Simulation summary

When SrAgAlGa5 (space group P4mm, no. 99) is calculated with GGA-PBEsol, the unit cell volume (Z = 1) is 160.5 Å³.
We ran r²SCAN on Hf6GeBi2 (space group P-6, no. 174) (remark: doubtful) and found that its unit cell volume is 197.5 Å³ and its number of atoms in the cell is 9.